HSE gives MoP2O7 (space group #14) a max. abs. magnetic moment per Mo atom (within atomic spheres) of 1.10 Bohr magnetons.
HSE predicts that Na2AgSnCl8 (space group #2) has a max. abs. magnetic moment per Ag atom (within atomic spheres) of 0.41 Bohr magnetons and a max. abs. magnetic moment per Cl atom (within atomic spheres) of 0.13 Bohr magnetons.
HSE gives C-type vanadium(III) metaphosphate a max. abs. magnetic moment per V atom (within atomic spheres) of 1.57 Bohr magnetons.
HSE predicts that CsK2ZnF6 (space group #14) has a max. abs. magnetic moment per Zn atom (within atomic spheres) of 0.31 Bohr magnetons and a max. abs. magnetic moment per F atom (within atomic spheres) of 0.17 Bohr magnetons.
HSE gives Mn4CrO8 (space group #12) a max. abs. magnetic moment per Mn atom (within atomic spheres) of 4.18 Bohr magnetons and a max. abs. magnetic moment per Cr atom (within atomic spheres) of 2.42 Bohr magnetons.
HSE gives AgCoAsO4 (space group #82) a max. abs. magnetic moment per Co atom (within atomic spheres) of 2.54 Bohr magnetons.
HSE predicts that Nb2WSe2S4 (space group #8) has a max. abs. magnetic moment per Nb atom (within atomic spheres) of 0.28 Bohr magnetons and a max. abs. magnetic moment per W atom (within atomic spheres) of 0.26 Bohr magnetons.
HSE gives Ag3PtCl6F2 (space group C2/m) a max. abs. magnetic moment per Ag atom (within atomic spheres) of 0.37 Bohr magnetons and a max. abs. magnetic moment per F atom (within atomic spheres) of 0.12 Bohr magnetons.
HSE gives CsScVBr6 (space group P312) a max. abs. magnetic moment per V atom (within atomic spheres) of 2.59 Bohr magnetons.
HSE predicts that V2OF7 (space group #8) has a max. abs. magnetic moment per V atom (within atomic spheres) of 0.73 Bohr magnetons.
HSE predicts that MgMn4O8 (space group #12) has a max. abs. magnetic moment per Mn atom (within atomic spheres) of 3.34 Bohr magnetons.
HSE gives Ra3Fe2CmO9 (space group P-3m1) a magnitude of the largest Cm magnetic moment within an atomic sphere of 5.24 Bohr magnetons, a max. abs. magnetic moment per Fe atom (within atomic spheres) of 3.86 Bohr magnetons and a max. abs. magnetic moment per O atom (within atomic spheres) of 0.18 Bohr magnetons.
HSE predicts that Rb2IrBr5Cl (space group #107) has a max. abs. magnetic moment per Ir atom (within atomic spheres) of 0.61 Bohr magnetons.
HSE gives Li2CuRhF8 (space group #65) a max. abs. magnetic moment per Cu atom (within atomic spheres) of 0.81 Bohr magnetons and a max. abs. magnetic moment per Rh atom (within atomic spheres) of 0.61 Bohr magnetons.
HSE predicts that V4O3F9 (space group #1) has a max. abs. magnetic moment per V atom (within atomic spheres) of 1.49 Bohr magnetons and a max. abs. magnetic moment per O atom (within atomic spheres) of 0.17 Bohr magnetons.
HSE predicts that Fe9Ti7O24 (space group P1) has a max. abs. magnetic moment per Fe atom (within atomic spheres) of 3.96 Bohr magnetons.
HSE predicts that Co3F8·2H2O (space group #2) has a max. abs. magnetic moment per Co atom (within atomic spheres) of 3.20 Bohr magnetons and a max. abs. magnetic moment per F atom (within atomic spheres) of 0.11 Bohr magnetons.
HSE gives LiCo2TeO6 (space group #1) a max. abs. magnetic moment per Co atom (within atomic spheres) of 3.02 Bohr magnetons and a max. abs. magnetic moment per O atom (within atomic spheres) of 0.13 Bohr magnetons.
HSE predicts that SrAcCu2F8 (space group #82) has a max. abs. magnetic moment per Cu atom (within atomic spheres) of 0.45 Bohr magnetons.
HSE gives Mn2ScInO6 (space group #146) a max. abs. magnetic moment per Mn atom (within atomic spheres) of 4.07 Bohr magnetons.
Experiment gives SrFeO2.9 (alloy, perovskite) an ordered moment of 2.3 μB (for Fe, 4 K, average over Fe3+ and Fe4+, oxygen-deficient). HSE gives Sr10Fe10O29 (space group #47) a max. abs. magnetic moment per Fe atom (within atomic spheres) of 3.68 Bohr magnetons and a max. abs. magnetic moment per O atom (within atomic spheres) of 0.12 Bohr magnetons.
HSE gives nickel trifluoride (space group #5) a max. abs. magnetic moment per Ni atom (within atomic spheres) of 2.22 Bohr magnetons and a max. abs. magnetic moment per F atom (within atomic spheres) of 0.11 Bohr magnetons.
HSE gives BaLa2VO5 (space group #71) a max. abs. magnetic moment per V atom (within atomic spheres) of 1.97 Bohr magnetons.
HSE predicts that CaBi2FeO6 (space group #146) has a max. abs. magnetic moment per Fe atom (within atomic spheres) of 3.99 Bohr magnetons, a max. abs. magnetic moment per O atom (within atomic spheres) of 0.23 Bohr magnetons and a max. abs. magnetic moment per Bi atom (within atomic spheres) of 0.12 Bohr magnetons.